monoclinic TiAsTe₄ [C2/m]
functional: r2SCAN+rVV10
interband imaginary permittivity ε″ at 3 eV: 18
interband imaginary permittivity ε″ at 5 eV: 4.9

monoclinic Y₆AgS₅ (yttrium silver sulfide) [C2/m]
functional: r2SCAN
stiffness coefficient c11: 148 GPa
stiffness coefficient c12: 48.6 GPa
stiffness coefficient c13: 66.7 GPa
stiffness coefficient c22: 149 GPa
stiffness coefficient c23: 67.0 GPa
stiffness coefficient c33: 131 GPa

rhombohedral Rb₃UNp₃Se₈ (rubidium uranium neptunium selenide) [R3̄m]
functional: r2SCAN+rVV10
m_e*: 5.30 m_e

tetragonal Rh₄Pd₅Ge₄ (rhodium palladium germanide) [I4/m]
functional: r2SCAN
bandwidth of hyperbolic dispersion: 0.00 eV
absorptive part ε_2 of the interband dielectric function averaged from 800 to 2500 nm: 44